DFT results

ordered Ga0.5Al1.5O3 in No. 2, interstitial oxygen (O(i)) by r2SCAN with HSE06 band edges (remark: further charges may be stable) => emission width at 300 K (hole capture at charge -1) 0.84 eV
Sr4O(SeO3)Se2 in Pm, S on O's site, site 1b at 0.67 0.5 0.33 by r2SCAN with HSE06 band edges (remark: further charges may be stable) => emission width at 300 K (electron capture at charge +1) 0.53 eV
ordered ZnTe0.75Se0.25 in No. 215, vacant tellurium site (Va(Te)) by r2SCAN+rVV10 with HSE06 band edges => emission width at 300 K (hole capture at charge -2) 0.27 eV
zirconium molybdate in No. 12, niobium substituting for molybdenum (Nb(Mo)) by r2SCAN+rVV10 with HSE06 band edges => emission width at 300 K (electron capture at charge 0) 0.73 eV
AsInS4 in No. 82, chromium substituting for indium (Cr(In)) by r2SCAN+rVV10 with HSE06 band edges (remark: further charges may be stable) => emission width at 300 K (hole capture at charge -1) 0.40 eV
Sc6WO12 in R-3, N on O's site, site 18f at 0.02 0.18 0.88 by r2SCAN with HSE06 band edges (remark: further charges may be stable) => emission width at 300 K (electron capture at charge 0) 0.78 eV
AcFS in No. 129, vacant actinium site (Va(Ac)) by r2SCAN with HSE06 band edges (remark: further charges may be stable) => emission width at 300 K (electron capture at charge -2) 0.51 eV
Ba4Sb4Ti in No. 137, vacant barium site (Va(Ba)) by r2SCAN+rVV10 with HSE06 band edges => emission width at 300 K (electron capture at charge +2) 0.32 eV
scheelite-type potassium pertechnetate, vanadium substituting for technetium by r2SCAN with HSE06 band edges => emission width at 300 K (electron capture at charge +1) 0.73 eV
BF2KO in No. 14, vacant oxygen site (Va(O)), site 4e at 0.14 0.24 0.63 by r2SCAN with HSE06 band edges (remark: further charges may be stable) => emission width at 300 K (electron capture at charge +2) 1.05 eV
AgO5PSn in No. 15, aluminum substituting for tin (Al(Sn)) by r2SCAN with HSE06 band edges (remark: further charges may be stable) => emission width at 300 K (electron capture at charge 0) 0.64 eV
ordered CaZr0.5Ti0.5SiO5 in No. 2, europium substituting for calcium (Eu(Ca)) by r2SCAN with HSE06 band edges (remark: further charges may be stable) => emission width at 300 K (hole capture at charge 0) 0.58 eV
ordered Al2CSe0.5S0.5 in No. 82, boron substituting for carbon (B(C)), site 2c at 0 0.5 0.25 by r2SCAN with HSE06 band edges => emission width at 300 K (hole capture at charge -1) 0.38 eV
ordered Mg0.5Zn0.5Se in No. 33, nickel substituting for magnesium (Ni(Mg)) by r2SCAN+rVV10 with HSE06 band edges (remark: further charges may be stable) => emission width at 300 K (hole capture at charge -1) 0.26 eV
CdClS2Sb in No. 62, antimony-on-cadmium antisite defect (Sb(Cd)) by r2SCAN with HSE06 band edges (remark: further charges may be stable) => emission width at 300 K (electron capture at charge +3) 0.40 eV
GaLiO6Si2 clinopyroxene in No. 15, silicon-on-gallium antisite defect (Si(Ga)) by r2SCAN with HSE06 band edges (remark: further charges may be stable; The perfect crystal gains by a distortion that a defect or a carrier set off in another calculation, so it is probably unstable at 0 K, and these numbers are for the undistorted form) => emission width at 300 K (hole capture at charge 0) 0.90 eV
Ga5O12Sc3 in No. 230, manganese substituting for scandium (Mn(Sc)) by r2SCAN with HSE06 band edges (remark: further charges may be stable) => emission width at 300 K (electron capture at charge 0) 0.75 eV
hexagonal antiperovskite Ba3SbN in P63/mmc, N vacancy by r2SCAN+rVV10 with HSE06 band edges (remark: further charges may be stable) => emission width at 300 K (hole capture at charge +1) 0.29 eV
BaGa2Se4 in No. 66, interstitial selenium (Se(i)) by r2SCAN+rVV10 with HSE06 band edges => emission width at 300 K (electron capture at charge +2) 0.46 eV
Y3ScO6 in R-3, interstitial Sc by r2SCAN with HSE06 band edges => emission width at 300 K (hole capture at charge +2) 0.65 eV
ordered Ga0.8Al0.2Sb in No. 160, oxygen substituting for antimony (O(Sb)), site 3a at 0 0 0.85 by r2SCAN+rVV10 with HSE06 band edges => emission width at 300 K (electron capture at charge +1) 0.22 eV
GeN6Sr7 in No. 60, vacant strontium site (Va(Sr)), site 8d at 0.04 0.24 0.52 by r2SCAN with HSE06 band edges => emission width at 300 K (electron capture at charge -1) 0.36 eV
Ga2MgN4Si in No. 121, aluminum substituting for silicon (Al(Si)) by r2SCAN with HSE06 band edges => emission width at 300 K (electron capture at charge 0) 0.51 eV
AgCu2Se4Ta in No. 111, strontium substituting for silver (Sr(Ag)) by r2SCAN+rVV10 with HSE06 band edges => emission width at 300 K (hole capture at charge 0) 0.19 eV
Suzuki-type CdCl8Na6, sulfur substituting for chlorine (S(Cl)), site 24e at 0.24 0 0 by r2SCAN with HSE06 band edges => emission width at 300 K (electron capture at charge 0) 0.59 eV
Hg2S3Zn in No. 36, nickel substituting for zinc (Ni(Zn)) by r2SCAN with HSE06 band edges (remark: further charges may be stable) => emission width at 300 K (electron capture at charge +1) 0.28 eV
Ca2SnO4 in Pbam, interstitial O by r2SCAN with HSE06 band edges => emission width at 300 K (hole capture at charge -2) 0.62 eV
BaO8P2Pd in No. 12, fluorine substituting for oxygen (F(O)), site 4i at 0.32 0 0.88 by r2SCAN with HSE06 band edges (remark: further charges may be stable) => emission width at 300 K (hole capture at charge 0) 0.53 eV
chalcopyrite As2MgSn, arsenic-on-tin antisite defect (As(Sn)) by r2SCAN+rVV10 with HSE06 band edges => emission width at 300 K (hole capture at charge 0) 0.23 eV
ordered Sc0.5Al0.5N in No. 26, iron substituting for scandium (Fe(Sc)) by r2SCAN with HSE06 band edges => emission width at 300 K (hole capture at charge -1) 0.51 eV
Ba6Nb4O18Sn in No. 166, tungsten substituting for niobium (W(Nb)), site 6c at 0 0 0.45 by r2SCAN with HSE06 band edges (remark: further charges may be stable) => emission width at 300 K (hole capture at charge 0) 0.62 eV
monoclinic indium niobate, magnesium substituting for indium (Mg(In)) by r2SCAN with HSE06 band edges => emission width at 300 K (electron capture at charge 0) 0.70 eV